{"formula": "B2 O6 Sr1 Ti1", "sg": "R3̄", "xc": "r²SCAN", "conventional cell volume (hexagonal axes) [Å³]": 337.8, "number of formula units Z": 3}
{"formula": "C1 O4 Si1", "sg": "P6̄m2", "xc": "MACE-MPA-0 (machine-learned potential)", "unit cell volume (Z = 2) [Å³]": 162.5}
{"formula": "As1 Ga4 P1 Sb2", "sg": "P4̄2m", "xc": "PET-OMat-S (machine-learned potential)", "unit-cell volume (8 atoms) [Å³]": 208.5, "volume per atom [Å³]": 26.07}
{"formula": "ordered In₀.₇₅Al₀.₂₅As", "sg": "Pm", "xc": "WC", "unit cell volume (8 atoms) [Å³]": 216.5, "volume per atom [Å³]": 27.06}
{"formula": "ordered Ge₀.₇₅Si₀.₂₅C", "sg": "Pm", "xc": "PET-OMAD-S (machine-learned potential)", "unit cell volume [Å³]": 96.30, "number of atoms in the cell": 8, "volume per atom [Å³]": 12.04}
{"formula": "K1 S2 Se2 Si1 Y1", "sg": "P2₁", "xc": "MACE-MPA-0 (machine-learned potential)", "unit-cell volume (14 atoms) [Å³]": 384.2}
{"formula": "HfTiFe3As2", "sg": "R3m", "xc": "vdW-DF3-opt2", "volume of the unit cell (hexagonal axes) [Å³]": 281.7, "number of formula units Z": 3, "volume per atom [Å³]": 13.41}
{"formula": "Bi4 Li1 O14 Ta3", "sg": "C2/c", "xc": "GGA-PBEsol", "unit-cell volume [Å³]": 1180, "number of formula units Z": 4}
{"formula": "Al2 Au1 Ge1 Sr1", "sg": "I4mm", "xc": "r²SCAN", "unit cell volume (10 atoms) [Å³]": 208.7}
{"formula": "Na3Hg2In3Te8", "sg": "P-4", "xc": "HSE", "cell volume V [Å³]": 602.0, "number of formula units Z": 1}
{"formula": "HfTi2Ir2PdZnIn2", "sg": "Amm2", "xc": "r²SCAN", "unit-cell volume [Å³]": 306.8, "number of atoms in the cell": 18}
{"formula": "Al5 Ru1", "sg": "Pmmm", "xc": "optPBE-vdW", "volume of the conventional unit cell [Å³]": 92.36, "number of formula units Z": 1}
{"formula": "chalcopyrite silver gallium selenide", "sg": "I4̄2d", "xc": "PBE+D3", "volume of the conventional unit cell [Å³]": 394.6, "number of formula units Z": 4}
{"formula": "Ag₂Te (silver telluride)", "sg": "Cmcm", "xc": "LDA", "remark": "doubtful: it relaxed to a cell whose proportions differ from the given one's by over 8%", "unit cell volume (12 atoms) [Å³]": 282.9}
{"formula": "Mg2 O4 Sn1 Zn1", "sg": "P2/m", "xc": "HSE", "conventional cell volume [Å³]": 91.31, "number of formula units Z": 1}
{"formula": "Al1 Pd1 Sc1 Te5", "sg": "C2/m", "xc": "r2SCAN+rVV10", "unit cell volume (Z = 12) [Å³]": 2770}
{"formula": "Y₂O₂Te (yttrium oxytelluride)", "sg": "I4/mmm", "xc": "HSE", "volume of the conventional unit cell [Å³]": 190.4, "number of atoms in the cell": 10}
{"formula": "In2GaAlS6", "sg": "C2/c", "xc": "PET-OMAD-S (machine-learned potential)", "unit-cell volume [Å³]": 891.7, "number of atoms in the cell": 40}
{"formula": "CaPtO3", "sg": "Cmcm", "xc": "HSE", "volume of the conventional unit cell (20 atoms) [Å³]": 227.0}
{"formula": "MoRh6Ga", "sg": "P4/mmm", "xc": "GGA-PBEsol", "conventional cell volume (Z = 1) [Å³]": 109.5, "volume per atom [Å³]": 13.69}
{"formula": "Ge2 O6 Sn1", "sg": "C222", "xc": "SevenNet-0 (machine-learned potential)", "volume of the unit cell [Å³]": 335.8, "number of formula units Z": 2}
{"formula": "Al2 Cu1 La2 Nd1 O9", "sg": "C2/c", "xc": "r²SCAN", "unit cell volume [Å³]": 661.2, "number of atoms in the cell": 60}
{"formula": "N1 Nd3 S3", "sg": "Pnma", "xc": "r2SCAN+rVV10", "unit-cell volume [Å³]": 639.8, "number of atoms in the cell": 28}
{"formula": "InF₃ (indium fluoride)", "sg": "R3̄c", "xc": "r²SCAN", "remark": "doubtful: the pseudopotential, basis or grid may have caused an error", "conventional cell volume (hexagonal axes, 24 atoms) [Å³]": 350.5, "volume per atom [Å³]": 14.60}